PET-OMAD-S (machine-learned potential) predicts that HgPbSSe [P3m1, No. 156] has an elastic constant C44 of 14.13 GPa, a Poisson's ratio (Hill average) of 0.351, a longitudinal speed of sound in a polycrystal of 2.907 km/s, a transverse speed of sound in a polycrystal of 1.394 km/s and an elastic Debye temperature of 154.4 K.
r²SCAN predicts that the scandium aluminum oxide ScAl$_{3}$O$_{6}$ [Pbcn, No. 60] has a density of 3.36 g/cm³, an energy above competing phases of 83 meV/atom and a cohesive energy of 6.55 eV/atom.
r²SCAN predicts that the Ti-Mo-Pt compound Ti$_{2}$MoPt [P4/mmm, No. 123] has a states at the Fermi level per eV per atom of its element (Ti 3d) of 0.44, a states at the Fermi level per eV per atom of its element (Mo 4d) of 0.60 and a states at the Fermi level per eV per atom of its element (Pt 5d) of 0.18.
r²SCAN+rVV10 gives Cs2Pt3US6 [Fmmm] an other spins edge below the valence band top of 0.70 eV and an other spins edge above the conduction band bottom of 0.61 eV.
HSE06 predicts that Ga$_{4}$AsBi$_{3}$ [P-43m, No. 215] has a lowest optical phonon at the zone centre (negative if imaginary) of 41.58 cm⁻¹.
r²SCAN gives HfTi4Ru5 [P4/mmm] a plasma frequency of 4.25 eV, a rms Fermi velocity of 6.85 ×10⁵ m/s, a resistivity times mean free path of 19.3 ×10⁻¹⁶ Ω m², a lowest plasma frequency of 3.98 eV, a highest plasma frequency of 4.38 eV and a resistivity times mean free path along best axis of 18.4 ×10⁻¹⁶ Ω m².
r²SCAN+rVV10 with HSE06 band edges gives the Mo$_{\mathrm{As}}$ defect in Li$_{2}$KAsSe$_{4}$ [I-42m, No. 121] (at the defect's most favorable μ limit) (remark: further charges may be stable) a formation energy with Fermi level in mid gap of 1.14 eV.
r²SCAN predicts that the (113) surface of nickel silicide Ni$_{7}$Si [P4/mmm, No. 123] has a surface energy of 2.21 J/m².